Calculated properties

## CoNiGa2 (Fm-3m)
r²SCAN results
site moments (Co): 1.18 μB
site moments (Ni): 0.31 μB

## Cd2Hg3Te5 (R3m)
HISS results
volume: 35 Å³/atom